DFT results

V2OsB2 [#59] by r²SCAN → total magnetic moment 0.00 μB per formula unit
K2AgRhF6 [Cc] by r²SCAN → magnetic moment per formula unit 0.00 μB
Ce2CuMnS5 [#36] by r²SCAN → net magnetic moment 6.01 μB/formula unit
Rh2Si [#225] by GGA-PBEsol → magnetic moment 0.00 μB/formula unit
TiOF [#123] by r2SCAN+rVV10 (remark: the magnetic order is undecided) → magnetic moment 0.00 μB/formula unit
NaAgCl4 [#14] by r2SCAN+rVV10 → magnetic moment 0.00 μB/formula unit
BaSc2O4 [Fd-3m] by GGA-PBEsol → total magnetic moment 0.00 μB/formula unit
Al3SbO6 [#36] by r²SCAN → total spin moment per formula unit 0.00 μB
Fe5Ni6Sn [#12] by r2SCAN+rVV10 (remark: another spin order may be lower) → magnetic moment per formula unit 18.07 μB
Y2Re3In [#166] by revTPSS → magnetic moment 0.00 μB per formula unit
Hg3CdIn3Ga3Sn4P14 [C2] by r2SCAN+rVV10 → net moment 0.00 μB/formula unit
LaCr2SiGeC [#99] by HSE (remark: another spin order may be lower) → total spin moment per formula unit 4.35 μB
ZrNbPt6 [#123] by GGA-PBEsol → magnetic moment per formula unit 0.00 μB
AgScZrTiTe6 [#149] by r²SCAN → net magnetic moment 0.00 μB per formula unit
NbWV2O8 [#47] by GGA-PBEsol (remark: another spin order may be lower) → magnetic moment per formula unit 3.61 μB
Li4Sr3P4 [#71] by LAK → total magnetic moment per formula unit 0.00 μB
MgSc8(SH)6Se2S8 [#5] by r²SCAN → net magnetic moment 0.00 μB per formula unit
TaCo2As3 [#63] by r2SCAN+rVV10 → magnetic moment 2.0 μB per formula unit
TeSeO6 [#148] by r²SCAN → magnetic moment 0.00 μB per formula unit
NaThIr3Si3 [P4/nmm] by r2SCAN+rVV10 → magnetic moment 0.00 μB per formula unit
La2InH2 [I4/mmm] by r2SCAN+rVV10 → magnetic moment 0.00 μB/formula unit
Zn2SiTe4 [#121] by HSE → total magnetic moment 0.00 μB/formula unit
Bi2CoIrSe2 [#4] by r2SCAN+rVV10 → net moment 0.00 μB per formula unit
Ba2CaOsO6 [Fm-3m] by r²SCAN → net magnetic moment 2.0 μB/formula unit